{"formula": "ZnGaTeCl3", "sg": "C2/m, monoclinic", "xc": "HSE", "computed minimum direct band gap [eV]": 3.46}
{"formula": "zirconium titanium carbide (ZrTi3C4)", "sg": "Pm-3m, cubic", "xc": "GGA-PBE", "volume per atom [Å³ per atom]": 11}
{"formula": "dicalcium nitride (Ca2N)", "sg": "R-3m, rhombohedral", "xc": "r2SCAN+rVV10", "energy width ΔE of the transparent range above the lowest plasmon resonance [eV]": 0.48, "spectral bandwidth of optical hyperbolicity [eV]": 1.01, "chroma C*": 2, "color coordinate L*": 52, "a*": -2, "b*": -1}
{"formula": "barium cadmium fluoride (BaCdF4)", "sg": "Cmc21, orthorhombic", "xc": "r2SCAN0", "formation energy per atom [eV per atom]": -3.4}
{"formula": "YbAg", "sg": "Pm-3m", "xc": "r²SCAN", "G-modulus [GPa]": 23, "tensile modulus [GPa]": 60}
{"formula": "Li3CuO2", "sg": "Cmme", "xc": "r2SCANh", "computed band gap [eV]": 2.8}
{"formula": "KNbO3", "sg": "P4mm", "case": "+2.4% uniaxial strain along [100]", "xc": "PBEsol+D3(BJ)", "lowest zone-centre optic mode frequency (negative when imaginary) [1/cm]": -249.9, "average electronic part of the relative permittivity": 6.056, "direction-averaged n(0)": 2.461, "measured": "unstrained KNbO3 (Amm2): electronic permittivity 4.5 (single crystal, at 1060 nm, square of refractive index at 1.06 um), refractive index 2.2 (single crystal, at 633 nm)"}
{"formula": "rubidium indium hydride (RbInH2)", "sg": "Cmcm, orthorhombic", "xc": "r2SCANh", "volume per atom [Å³ per atom]": 24}
{"formula": "2H-silver indium oxide", "sg": "P63/mmc, hexagonal", "xc": "PET-OMat-S+D3(BJ) (machine-learned potential)", "orientation-averaged phonon thermal conductivity at 300 K [W m-1 K-1]": 16.03, "phonon thermal conductivity perpendicular to the c-axis at 300 K [W m-1 K-1]": 16.41, "lattice thermal conductivity parallel to c (300 K) [W m-1 K-1]": 15.26, "directionally averaged lattice thermal conductivity at 300 K without isotope scattering [W m-1 K-1]": 16.10}
{"formula": "lithium gold phosphide (Li2AuP)", "sg": "C2/c, monoclinic", "xc": "HSE", "computed band gap [eV]": 0.3}
{"formula": "antifluorite rubidium selenide", "xc": "HSE06@PBE", "computed band gap [eV]": 2.6}
{"formula": "calcium metatantalate (CaTa2O6)", "sg": "P-31m, trigonal", "xc": "PET-OMAD-S (machine-learned potential)", "compression modulus [GPa]": 109}
{"formula": "potassium tantalum tungsten nitride (KTaWN4)", "sg": "I-4, tetragonal", "xc": "r2SCAN+rVV10", "compression modulus [GPa]": 34}
{"formula": "LuCd2InS4", "sg": "P-3m1", "xc": "HSE", "formation energy per atom [eV per atom]": -1.1}
{"formula": "cadmium nickel fluoride (CdNi2F9)", "sg": "P1, triclinic", "xc": "r2SCAN+U", "net magnetic moment μ [Bohr magnetons per atom]": 0.1}
{"formula": "calcium iron oxide (Ca2Fe3O8)", "sg": "P-1, triclinic", "xc": "r²SCAN", "largest atom-resolved magnetic moment [μ_B]": 2.91, "E(lowest non-FM order) − E(FM) [meV per magnetic atom]": -92}
{"formula": "titanium chromium silicide (Ti5CrSi4)", "sg": "P4/m, tetragonal", "case": "treated as non-magnetic", "xc": "r²SCAN", "calculated density [g/cc]": 4.60, "crystal binding energy relative to isolated atoms [eV per atom]": 5.24, "total density of states (TDOS) at EF [per eV per atom]": 0.48}
{"formula": "NaLuSi2O4(OH)4", "sg": "C2", "xc": "r2SCAN+rVV10", "computed minimum direct band gap [eV]": 5.95}
{"formula": "lithium calcium arsenide (LiCaAs)", "sg": "Pnma, orthorhombic", "xc": "a fit to the RPA's screening (on r2SCAN's bands)", "reciprocal screening length [Å⁻¹]": 1.19}
{"formula": "LaSbAs", "sg": "Cmce, orthorhombic", "xc": "r2SCAN+rVV10", "net magnetic moment μ [Bohr magnetons per atom]": 0.0}
{"formula": "Ir2FeAl", "sg": "Fm-3m", "xc": "r2SCAN, from the Fermi surface", "mean plasma energy ħω_p [eV]": 4.46}
{"formula": "Fe2Al5 intermetallic", "sg": "C2/m, monoclinic", "case": "treated as non-magnetic", "xc": "r²SCAN", "volume per atom [Å³ per atom]": 14}
{"formula": "beta-PbO2", "sg": "P42/mnm", "case": "at 1.5 GPa", "xc": "GGA-PBEsol", "lowest zone-centre optic mode frequency (negative when imaginary) [1/cm]": -37.41}
{"formula": "Ca3BN3", "sg": "P4/mmm, tetragonal", "case": "(001) biaxial strain, ε = -1.2%", "xc": "MS2", "strain energy per atom [meV per atom]": 2.929, "half-trace of the in-plane stress tensor (compression negative) [GPa]": -2.433}